Simulation summary

r2SCAN meta-GGA predicts that La2IrGaSb (P4/mmm) has a unit cell volume of 146.3 Å³ and a number of atoms in the cell of 5.

DFT (PBEsol) gives VMoPtNi (Pmmm) a unit cell volume of 52.94 Å³ and a number of atoms in the cell of 4.

r2SCAN meta-GGA gives Hf<sub>2</sub>CSe (P6<sub>3</sub>/mmc) a unit cell volume of 126.8 Å³, a number of atoms in the cell of 8 and a volume per atom of 15.85 Å³.

DFT (PBEsol) predicts that TaCo4Ge5 (P4/mmm) has a unit cell volume of 127.7 Å³ and a number of atoms in the cell of 10.

vdW-DF3-opt2 gives NbMoS<sub>4</sub> (P-6m2) a unit cell volume of 110.7 Å³ and a number of formula units Z of 1.

r2SCAN+rVV10 gives CuInZrTe2Se (Cmcm) a unit cell volume of 605.0 Å³, a number of formula units Z of 4 and a volume per atom of 25.21 Å³.

r2SCAN meta-GGA gives Ba<sub>2</sub>PbBiO<sub>6</sub> (Fm-3m) a unit cell volume of 650.0 Å³ and a number of atoms in the cell of 40.

r2SCAN+rVV10 predicts that C<sub>11</sub>H<sub>12</sub>N<sub>2</sub>S (P-1) has a unit cell volume of 471.1 Å³ and a number of atoms in the cell of 52.

DFT (PBEsol) gives TaSiCSn (R3m) a unit cell volume (hexagonal axes) of 203.8 Å³ and a number of formula units Z of 3.

PET-OMAD-S (machine-learned potential) predicts that MgHg<sub>2</sub>S<sub>3</sub> (Cc) has a unit cell volume of 582.6 Å³ and a number of atoms in the cell of 24.

TM predicts that Mn<sub>2</sub>C (P6<sub>3</sub>/mmc) has a unit cell volume of 52.16 Å³ and a number of atoms in the cell of 6.

r2SCAN meta-GGA predicts that Mn2FeGeC (C2/m) has a unit cell volume (10 atoms) of 122.6 Å³.

HSE06 hybrid DFT gives WAl<sub>4</sub> (I4/m) a unit cell volume (10 atoms) of 151.7 Å³.

r2SCAN meta-GGA predicts that Ca<sub>2</sub>BeN<sub>2</sub> (C2/m) has a unit cell volume (Z = 4) of 289.0 Å³ and a volume per atom of 14.45 Å³.

DFT (PBEsol) gives K<sub>5</sub>AgO<sub>2</sub>Se (P4/mmm) a unit cell volume of 250.6 Å³ and a number of atoms in the cell of 9.

HSE06 hybrid DFT predicts that GeO (P2<sub>1</sub>2<sub>1</sub>2<sub>1</sub>) has a unit cell volume of 252.3 Å³, a number of atoms in the cell of 16 and a volume per atom of 15.77 Å³.

PET-MAD-S 1.6+D3(BJ) (machine-learned potential) predicts that XeF2 (I4/mmm) has a unit cell volume of 122.4 Å³ and a number of atoms in the cell of 6.

r2SCAN meta-GGA predicts that CrCoPd<sub>6</sub> (P4/mmm) (remark: not the ground state) has a unit cell volume of 115.8 Å³ and a number of atoms in the cell of 8.

PET-OMAD-S (machine-learned potential) gives Pt<sub>5</sub>Ag (P4/mmm) a unit cell volume (Z = 1) of 91.39 Å³ and a volume per atom of 15.23 Å³.

r2SCAN meta-GGA gives Ca<sub>3</sub>Pt<sub>3</sub>NiPd<sub>2</sub>Ge<sub>6</sub> (F222) a unit cell volume of 1105 Å³ and a number of atoms in the cell of 60.

DFT (PBEsol) predicts that Ga<sub>2</sub>SeTe<sub>2</sub> (Cc) has a unit cell volume (Z = 4) of 579.2 Å³ and a volume per atom of 28.96 Å³.

r2SCAN meta-GGA predicts that BaCu<sub>6</sub>As<sub>2</sub> (P4/mmm) has a unit cell volume (9 atoms) of 152.2 Å³.

PBE+D3(BJ) predicts that MgCd<sub>4</sub>SSe<sub>4</sub> (Imm2) (remark: doubtful: the cell isn't fully relaxed) has a unit cell volume of 552.0 Å³ and a number of formula units Z of 2.

r2SCAN meta-GGA gives Al2SSeTe (P1) a unit cell volume (Z = 1) of 133.9 Å³ and a volume per atom of 26.77 Å³.